DFT results

| formula | space group | system | functional | result |
|---|---|---|---|---|
| Mg2AgRh | Fm-3m | - | PET-OMAD-S (machine-learned potential) | shear modulus (Hill average) 21.15 GPa; Young's modulus (Hill average) 59.02 GPa; highest zone-centre vibration of the computed cell 290.6 cm⁻¹; energy of mixing from MgRh and MgAg in the Pm-3m structure -19.17 meV/atom; Poisson's ratio (Hill average) 0.395 |
| Sr2Fe6O11 | P1 | - | r²SCAN+U | largest atomic moment 3.94 μB; magnetisation 0.00 T; lead of parallel spins over the best other order -280 meV per magnetic atom |
| zinc-blende BeS | F-43m | +2.4% uniaxial strain along [111], other dimensions held | r²SCAN | hole mass (harmonic mean over directions) 0.479 m_e; energy relative to the unstrained cell 5.238 meV/atom; uniaxial stress, positive in tension 4.792 GPa |
| TiNbC2 | P-3m1 | - | MACE-MPA-0 (machine-learned potential) | shear modulus (Hill average) 115.9 GPa; Young's modulus (Hill average) 302.6 GPa; elastic constant C11 401.6 GPa; elastic constant C12 170.4 GPa; elastic constant C13 176.4 GPa; elastic constant C33 491.3 GPa |
| Co2TaIn | Fm-3m | - | r²SCAN | largest atomic moment 1.20 μB; magnetisation 0.41 T; size of the spin polarisation at Fermi level 99 %; lead of parallel spins over the best other order 105.9 meV per magnetic atom |
| LiRhAs | Pnma | - | r²SCAN | energy of formation -0.71 eV per atom |
| AuNi2Si | Fm-3m | - | LDA (VWN) | density of states within about 0.2 eV of the Fermi level 0.514 states/eV per atom; mean Fermi velocity 6.505 10⁵ m/s |
| EuGeTaO6 | P312 | - | r²SCAN | net moment 0.67 μB per atom |